Crystal & Symmetry & System & Functional & Result \\
\hline
BaSbF$_{7}$ & P2$_{1}$/c & - & DFT-HSE06 & calculated E$_{gap}$ 5.17 eV \\
LaIn3 & Pm-3m & (110) surface, ending in 2 In over LaIn & DFT-r2SCAN & work function φ 3.97 eV \\